First-principles data

| compound | space group | method | result |
|---|---|---|---|
| NiB4 | Cm | r2SCAN meta-GGA | nearest-neighbour B–B distance 1.63 Å; minimum nickel–boron bond distance d$_{min}$ 1.97 Å |
| ordered In$_{2.5}$Ga$_{0.5}$S$_{4}$ | I$\bar{4}$ | r2SCAN meta-GGA | minimum gallium–sulfur bond distance d$_{min}$ 2.32 Å; minimum indium–sulfur bond distance d$_{min}$ 2.48 Å |